DFT results

## monoclinic Na₃AgHf₂Se₆ in C2/m
r2SCAN shifted to the HSE06 gap results
computed E_onset − E_g: 0.30 eV
direct absorption edge (α = 10 μm⁻¹): 2.49 eV
absorption coefficient at 589 nm from direct transitions: 0.0064 per μm
theoretical maximum power conversion efficiency of a 0.5 μm thick solar cell from direct absorption: 13.9 %

## CaNbF6 in C2
r2SCAN shifted to the HSE06 gap results
computed E_onset − E_g: 0.05 eV
direct absorption edge (α = 10 μm⁻¹): 8.06 eV
absorption coefficient at 589 nm from direct transitions: 0.00 per μm
theoretical maximum power conversion efficiency of a 0.5 μm thick solar cell from direct absorption: 4.3 %

## orthorhombic Sr₅In₂As₆ in Pbam
r2SCAN+rVV10 shifted to the HSE06 gap results
computed E_onset − E_g: 0.56 eV
direct absorption edge (α = 10 μm⁻¹): 2.00 eV
absorption coefficient at 589 nm from direct transitions: 12 per μm
theoretical maximum power conversion efficiency of a 0.5 μm thick solar cell from direct absorption: 16.8 %

## triclinic ReClF₃ in P1̄
r2SCAN+rVV10 shifted to the HSE06 gap results
computed E_onset − E_g: 0.03 eV
direct absorption edge (α = 10 μm⁻¹): 3.99 eV
absorption coefficient at 589 nm from direct transitions: 0.00 per μm
theoretical maximum power conversion efficiency of a 0.5 μm thick solar cell from direct absorption: 8.8 %

## monoclinic Tl₂CoNp₃O₁₂ in C2/m
r2SCAN shifted to the HSE06 gap results
computed E_onset − E_g: 0.06 eV
direct absorption edge (α = 10 μm⁻¹): 3.94 eV
absorption coefficient at 589 nm from direct transitions: 0.00 per μm
theoretical maximum power conversion efficiency of a 0.5 μm thick solar cell from direct absorption: 4.3 %

## monoclinic Ba₃Sn₂MoO₉ in C2/m
r2SCAN+U shifted to the HSE06 gap results
computed E_onset − E_g: 1.49 eV
direct absorption edge (α = 10 μm⁻¹): 3.96 eV
absorption coefficient at 589 nm from direct transitions: 0.0080 per μm
theoretical maximum power conversion efficiency of a 0.5 μm thick solar cell from direct absorption: 2.1 %

## triclinic TcCl₂F₅ in P1̄
r2SCAN+rVV10 shifted to the HSE06 gap results
computed E_onset − E_g: 0.01 eV
direct absorption edge (α = 10 μm⁻¹): 1.06 eV
absorption coefficient at 589 nm from direct transitions: 4.3 per μm
theoretical maximum power conversion efficiency of a 0.5 μm thick solar cell from direct absorption: 18.4 %

## C11H12Br2N2Pd in P-1
r2SCAN+rVV10 shifted to the HSE06 gap results
computed E_onset − E_g: 0.32 eV
direct absorption edge (α = 10 μm⁻¹): 3.71 eV
absorption coefficient at 589 nm from direct transitions: 0.00 per μm
theoretical maximum power conversion efficiency of a 0.5 μm thick solar cell from direct absorption: 10.4 %